Calculated properties

We ran r2SCAN+U on MgPdV2O6 (P1) and found that its conventional cell volume (Z = 8) is 935.2 Å³ and its volume per atom is 11.69 Å³.
When almandine (Fe3Al2Si3O12) is calculated with HSEsol, the conventional cell volume (Z = 8) is 1496 Å³ and the volume per atom is 9.350 Å³.
When TiW2B2 (P4/mbm) is calculated with r²SCAN, the conventional cell volume (Z = 2) is 112.5 Å³.
When PbFCl-type BaBrF is calculated with r2SCAN+rVV10, the conventional cell volume (6 atoms) is 149.6 Å³.
We ran r²SCAN on WSe3O12 (R-3) and found that its conventional cell volume (hexagonal axes) is 487.9 Å³ and its number of atoms in the cell is 48.
We ran SevenNet-0 (machine-learned potential) on HfSnO4 (P21/m) and found that its conventional cell volume (12 atoms) is 143.3 Å³.
We ran GGA-PBEsol on Zn2SSe (C2) and found that its conventional cell volume (8 atoms) is 166.2 Å³ and its volume per atom is 20.78 Å³.
We ran r²SCAN on Mg2NbN3 (C2/m) and found that its conventional cell volume (24 atoms) is 249.8 Å³.
When HfMoMn (Imma) is calculated with r²SCAN, the conventional cell volume is 197.9 Å³ and the number of atoms in the cell is 12.
When YPd (Cmcm) is calculated with r²SCAN, the conventional cell volume is 178.4 Å³, the number of atoms in the cell is 8 and the volume per atom is 22.30 Å³.
When InGa4N3Sb2 (Imm2) is calculated with MACE-MPA-0 (machine-learned potential), the conventional cell volume is 395.8 Å³, the number of atoms in the cell is 20 and the volume per atom is 19.79 Å³.
When Co2AgS4 (Fd-3m) is calculated with GGA-PBEsol, the conventional cell volume is 881.9 Å³, the number of atoms in the cell is 56 and the volume per atom is 15.75 Å³.